formula	space group	theory	result
thiospinel CuZr2S4	-	r²SCAN	electron-phonon coupling strength 0.49; Σλ_ν/λ for the three lowest phonon branches (ν = 1–3) 17 %; SC transition temperature (Tc) 1.2 K; superconducting critical temperature T_c (anisotropic calculation) 1.3 K; McMillan T_c 1.4 K; superconducting transition temperature from the Allen–Dynes formula 1.4 K
fct CoPt	-	GGA-PBEsol	spin-resolved e-ph coupling parameter λ (minority spin) 0.40; λ_tr (minority spin) 0.49
RhPd4Zn5	P4/mmm	r²SCAN	electron-phonon coupling strength 0.20; Σλ_ν/λ for the three lowest phonon branches (ν = 1–3) 36 %; SC transition temperature (Tc) 0.00 K; superconducting critical temperature T_c (anisotropic calculation) 0.00 K; electronic heat capacity coefficient renormalised by electron-phonon coupling 7.2 mJ/(K² mol of formula units); sum of the spin-up and spin-down DOS at the Fermi energy 0.25 per eV per atom
Hf3Te2	I4/mmm	r²SCAN	electron-phonon coupling strength 0.37; Σλ_ν/λ for the three lowest phonon branches (ν = 1–3) 60 %; SC transition temperature (Tc) 0.00 K; superconducting critical temperature T_c (anisotropic calculation) 0.33 K; electronic heat capacity coefficient renormalised by electron-phonon coupling 5.8 mJ/(K² mol of formula units); sum of the spin-up and spin-down DOS at the Fermi energy 0.36 per eV per atom
Ti2CdC	P63/mmc	r²SCAN	electron-phonon coupling strength 0.23; Σλ_ν/λ for the three lowest phonon branches (ν = 1–3) 18 %; SC transition temperature (Tc) 0.00 K; superconducting critical temperature T_c (anisotropic calculation) 0.00 K; electronic heat capacity coefficient renormalised by electron-phonon coupling 5.0 mJ/(K² mol of formula units); sum of the spin-up and spin-down DOS at the Fermi energy 0.43 per eV per atom
B2 PdCu	-	r²SCAN	electron-phonon coupling strength 0.10; Σλ_ν/λ for the three lowest phonon branches (ν = 1–3) 72 %; SC transition temperature (Tc) 0.00 K; superconducting critical temperature T_c (anisotropic calculation) 0.00 K; electronic heat capacity coefficient renormalised by electron-phonon coupling 3.4 mJ/(K² mol of formula units); sum of the spin-up and spin-down DOS at the Fermi energy 0.65 per eV per atom
Fe3Ge	Pm-3m	GGA-PBEsol	spin-resolved e-ph coupling parameter λ (minority spin) 0.67; λ_tr (minority spin) 0.65